Task: estimate the PET-MAD-S 1.6+D3(BJ) (machine-learned potential) result for a sheet of monoclinic Ga2Se5 (C2/m) (layer count 1).
Answer: energy of cleavage 0.31 J/m^2

Task: estimate the r2SCAN+D3(BJ) result for a sheet of monoclinic S8Sn3Ti (P2/m) (2L).
Answer: energy of cleavage 0.32 J/m^2

Task: estimate the r2SCAN+D3(BJ) result for a sheet of orthorhombic TaTe5 (Cmcm) (2L).
Answer: energy of cleavage 0.35 J/m^2

Task: estimate the r2SCAN+D3(BJ) result for a sheet of monoclinic CrS5SeTa2 (Cm) (layer count 1).
Answer: energy of cleavage 0.41 J/m^2

Q: What does rVV10 give for a sheet of monoclinic Mo3S4Se4Ta (Pm) (layer count 1)?
A: The energy of cleavage is 0.47 J/m^2.

Task: estimate the SevenNet-l3i5+D3(BJ) (machine-learned potential) result for a sheet of trigonal Br6Li2Pd (P-31m) (4L).
Answer: energy of cleavage 0.23 J/m^2

Q: What does rVV10 give for a sheet of monoclinic S2Se2SnW (Cm) (3L)?
A: The energy of cleavage is 0.44 J/m^2.

Q: What does rVV10 give for a sheet of rhombohedral SSb2Se2 (R3m) (2L)?
A: The energy of cleavage is 0.44 J/m^2.